Calculated properties

Task: estimate the BLYP result for Nb2Mo4IrRh (space group Pm).
Answer: DOS within ~0.4 eV of EF 1.102 states/eV per atom

Q: What does vdW-DF-cx give for the In-Ag compound In₃Ag₅ (space group Amm2)?
A: The DOS within ~0.4 eV of EF is 0.267 states/eV per atom.

Task: estimate the BEEF-vdW result for the Sc-Ta-Ag-Zn compound Sc₁₅TaAg₈Zn₈ (space group I4mm).
Answer: DOS within ~0.4 eV of EF 0.953 states/eV per atom

Q: What does rVV10 give for a neutral S vacancy (site 1 of 3) in NbW₃S₆Se₂ (space group P6̄m2) (simulation box of 36 atoms)?
A: The DOS within ~0.4 eV of EF is 0.270 states/eV per atom.

Q: What does HSE06 give for the Pu-Al compound PuAl₃ (space group Pm3̄m) (+4.5% (001) biaxial strain, out-of-plane dimension fixed) (remark: doubtful: the cells may be in different spin or electronic states, so their differences needn't come from the stated change)?
A: The DOS within ~0.4 eV of EF is 0.331 states/eV per atom.

Q: What does EV93 give for a neutral Nb vacancy in Hf-Nb-Al compound Hf₂NbAl (space group P4/mmm) (simulation box of 32 atoms)?
A: The DOS within ~0.4 eV of EF is 0.966 states/eV per atom.

Q: What does HSEsol give for a neutral B interstitial in Pd2In (space group C2/m) (36-atom cell)?
A: The DOS within ~0.4 eV of EF is 0.266 states/eV per atom.

Task: estimate the MS-B86bl result for Zr₄S₂Se₅Te (space group P3m1) ((0001) biaxial strain, ε = +0.75%).
Answer: DOS within ~0.4 eV of EF 0.222 states/eV per atom